{"compound": "tetragonal TiRhPtGa", "space_group": "I-4m2", "method": "r2SCAN meta-GGA", "Ti 3d electron count per atom (filled states)": 2.8, "Ti 3d-band center vs. EF (occupied states) [eV]": -2.97, "Rh 4d electron count per atom (filled states)": 8.3, "Rh 4d-band center vs. EF (occupied states) [eV]": -3.26, "Pt 5d electron count per atom (filled states)": 8.9, "Pt 5d-band center vs. EF (occupied states) [eV]": -4.57}
{"compound": "tetragonal RuAgAs", "space_group": "P4/nmm", "method": "r2SCAN meta-GGA", "Ru 4d electron count per atom (filled states)": 7.4, "Ru 4d-band center vs. EF (occupied states) [eV]": -2.37, "Ag 4d electron count per atom (filled states)": 9.8, "Ag 4d-band center vs. EF (occupied states) [eV]": -4.67, "As 4s electron count per atom (filled states)": 1.6, "As 4s-band center vs. EF (occupied states) [eV]": -12.02}